Calculated properties

Ag1 Cr2 Cu1 O4 (P$\bar{6}$m2, #187) by r2SCAN+U → electric field gradient V$_{zz}$ at Cr 1.51 ×10²¹ V/m², EFG asymmetry parameter η at the Cr site 0.15, abs(C$_{Q}$) for Cr 5.46 MHz, highest-frequency Cr NQR line 2.74 MHz
ordered In$_{1.5}$Ga$_{0.5}$O$_{3}$ (Ia$\bar{3}$, #206) by DD-r2SCANH with spin-orbit coupling → E$_{g}$^dir − E$_{g}$ (DD-r2SCANH) 0.07 eV